Simulation summary

Compound, Space group, Theory, Result
hexagonal cerium cobalt boride CeCo3B2, P6/mmm, r2SCAN, permittivity at 633 nm (ε1) 5.6; permittivity at 633 nm (ε2) 28
orthorhombic strontium aluminum boride SrAl3B, Pmmm, r2SCAN, magnetic moment 0.0 μB/atom